Simulation summary

Task: estimate the r2SCAN result for Ba₃Ce₂UN₆ [C2/m, #12].
Answer: electrons per atom (filled shells, U 6d) 1.9, band centre from the Fermi level (filled shells, U 6d) -3.22 eV, electrons per atom (filled shells, U 5f) 2.6, band centre from the Fermi level (filled shells, U 5f) -1.67 eV, electrons per atom (filled shells, N 2p) 4.0 and band centre from the Fermi level (filled shells, N 2p) -2.59 eV

Task: estimate the r2SCAN result for Ta₄W₃Mo₄ [C2/m, #12].
Answer: electrons per atom (filled shells, Ta 5d) 4.0, band centre from the Fermi level (filled shells, Ta 5d) -2.22 eV, electrons per atom (filled shells, W 5d) 4.9, band centre from the Fermi level (filled shells, W 5d) -2.50 eV, electrons per atom (filled shells, Mo 4d) 5.2 and band centre from the Fermi level (filled shells, Mo 4d) -2.44 eV